DFT results

## CaCd7O8 (Fmm2)
HSE06 results
total magnetic moment: 0.00 μB/formula unit

## ZrTiVTe6 (Cm)
MS-B86bl results
remark: not the ground state
total magnetic moment: 1.77 μB/formula unit